Calculated properties

Compound, Method, Remark, Result, observed
Fm-3m Ir2P(100) on R-3 CaSnF6(11-20), r²SCAN+rVV10, this method failed a lab check: work of separation, W_sep 0.602 J m-2, -
tetragonal ZrAl3 (101)/rhombohedral RbTbS2 (10-14) interface, r²SCAN+rVV10, this method failed a lab check: work of separation, W_sep 1.03 J m-2, -
cubic Si (110)/tetragonal InGaSb2 (100) [zincblende (110)] interface, r²SCAN+rVV10, -, W_sep 1.59 J m-2; shortest interatomic distance across the interface 2.39 angstrom; interfacial dipole shift 0.58 eV, -
rhombohedral CaCO3 (0001)/orthorhombic Ca2Si (100) interface, r²SCAN+rVV10, -, W_sep 1.38 J m-2; shortest interatomic distance across the interface 2.37 angstrom; interfacial dipole shift -1.23 eV, -
"Pm-3m Sr3SnO(110) on Fm-3m TiN(100), fit 2", r²SCAN+rVV10, -, W_sep 0.614 J m-2; shortest interatomic distance across the interface 2.62 angstrom; contact potential difference Φ(Sr3SnO) − Φ(TiN) -0.923 eV, -
cubic Laves phase PrMg2 (110)/rhombohedral AlF3 (11-20) interface, r²SCAN+rVV10, this method failed a lab check: work of separation, W_sep 0.86 J m-2, -
hexagonal GaN (11-20)/anosovite-type Ta3N5 (110) interface, r²SCAN+rVV10, -, W_sep 1.67 J m-2; shortest interatomic distance across the interface 1.93 angstrom; interfacial dipole shift 0.542 eV, -
face-centered cubic Pd (111)/anosovite-type Ta3N5 (001) interface, r²SCAN+rVV10, this method failed a lab check: work of separation, W_sep 2.14 J m-2, -
tetragonal Ti5Te4 (100)/rhombohedral LaCuO2 (11-20) interface, r²SCAN+rVV10, this method failed a lab check: work of separation, W_sep 0.58 J m-2, -
cubic SrN2O6 (100)/cubic GaAs (100) interface, r²SCAN+rVV10, -, W_sep 0.330 J m-2; shortest interatomic distance across the interface 2.27 angstrom; interfacial dipole shift 0.0315 eV, -
orthorhombic AlInN2 (010) [wurtzite (10-10)]/tetragonal GeO2 (110) interface, r²SCAN+rVV10, -, W_sep 0.88 J m-2; shortest interatomic distance across the interface 2.13 angstrom; interfacial dipole shift -1.47 eV, -
Cmce Ga(001) on Fm-3m HfN(100), r²SCAN+rVV10, -, W_sep 1.64 J m-2; shortest interatomic distance across the interface 2.38 angstrom; contact potential difference Φ(Ga) − Φ(HfN) 2.07 eV, -
P63/m Nb3S4(11-20) on R-3m GaGeTe(0001), r²SCAN+rVV10, this method failed a lab check: work of separation, W_sep 0.27 J m-2, -
yellow TlI (001)/hexagonal BN (0001) interface, r²SCAN+rVV10, -, W_sep 0.276 J m-2; shortest interatomic distance across the interface 3.50 angstrom; interfacial dipole shift 0.337 eV, -
cubic LaSb (100)/hexagonal Ru (0001) interface, r²SCAN+rVV10, -, W_sep 2.53 J m-2; shortest interatomic distance across the interface 2.68 angstrom; contact potential difference Φ(LaSb) − Φ(Ru) -1.32 eV, -
Ir (001)–HfO2 (210) (polar orthorhombic hafnia structure) interface, r²SCAN+rVV10, this method failed a lab check: a work of adhesion's change between two substrates, W_sep 2.05 J m-2; adhesion work (no more than twice the surface energy of the metal) 2.05 J m-2; equilibrium contact angle 115 °, -
cubic YB6 (110)/cubic BAs (110) interface, r²SCAN+rVV10, this method failed a lab check: work of separation, W_sep 1.87 J m-2, -
face-centered cubic Al (110)/cubic YIr2 (110) interface, r²SCAN+rVV10, -, W_sep 4.58 J m-2; shortest interatomic distance across the interface 2.39 angstrom; contact potential difference Φ(Al) − Φ(YIr2) -0.441 eV, -
orthorhombic NiGe (101)/cubic ScAl3 (110) interface, r²SCAN+rVV10, -, W_sep 2.70 J m-2; shortest interatomic distance across the interface 2.33 angstrom; contact potential difference Φ(NiGe) − Φ(ScAl3) 1.16 eV, -
monoclinic As2Te3 (201)/cubic BP (110) interface, r²SCAN+rVV10, -, W_sep 0.437 J m-2; shortest interatomic distance across the interface 2.27 angstrom; interfacial dipole shift -0.853 eV, -
I41md NbP(101) on Fm-3m HfO2(111), r²SCAN+rVV10, this method failed a lab check: work of separation, W_sep 1.30 J m-2, -
NaCl-type TbAs (100)/monoclinic V2Se9 (110) interface, r²SCAN+rVV10, this method failed a lab check: work of separation, W_sep 0.68 J m-2, -
Cu (111)–SiO2 (100) (rutile structure) interface, r²SCAN+rVV10, this method failed a lab check: a work of adhesion's change between two substrates, W_sep 0.370 J m-2; adhesion work (no more than twice the surface energy of the metal) 0.370 J m-2; equilibrium contact angle 143 °, "Cu on SiO2: work of adhesion = 0.474 J/m² (1423 K, liquid metal, in high vacuum, sessile drop)"
"hexagonal CdS (11-20)/SiO2 (100) [P41212] interface, lattice match 2", r²SCAN+rVV10, -, W_sep 1.21 J m-2; shortest interatomic distance across the interface 2.12 angstrom; interfacial dipole shift -3.25 eV, -
trigonal Ag2F (10-10)/rhombohedral CuAlO2 (01-12) interface, r²SCAN+rVV10, this method failed a lab check: work of separation, W_sep 1.37 J m-2, -
D03 LaMg3 (111)/monoclinic NbAs2 (20-1) interface, r²SCAN+rVV10, -, W_sep 2.69 J m-2; shortest interatomic distance across the interface 2.55 angstrom; contact potential difference Φ(LaMg3) − Φ(NbAs2) -2.70 eV, -
Fm-3m Al(110) on P-3m1 HfTe2(0001), r²SCAN+rVV10, -, W_sep 0.509 J m-2; shortest interatomic distance across the interface 2.81 angstrom; contact potential difference Φ(Al) − Φ(HfTe2) -0.790 eV, -
tetragonal CdZnTe2 (112) [zincblende (110)]/monoclinic Cu2SiS3 (010) interface, r²SCAN+rVV10, -, W_sep 0.28 J m-2; shortest interatomic distance across the interface 2.42 angstrom; interfacial dipole shift -0.27 eV, -
A15 Nb3Au (110)/cubic BaZrO3 (110) interface, r²SCAN+rVV10, this method failed a lab check: work of separation, W_sep 2.30 J m-2, -
hexagonal Ta2AlC (0001)/normal spinel MgIn2S4 (100) interface, r²SCAN+rVV10, this method failed a lab check: work of separation, W_sep 2.78 J m-2, -
B1 NaH (100)/cubic Ca3BiN (100) interface, r²SCAN+rVV10, -, W_sep 0.541 J m-2; shortest interatomic distance across the interface 2.34 angstrom; interfacial dipole shift -0.321 eV, -
rhombohedral PdCoO2 (01-12)/monoclinic HfSe3 (001) interface, r²SCAN+rVV10, this method failed a lab check: work of separation, W_sep 0.60 J m-2, -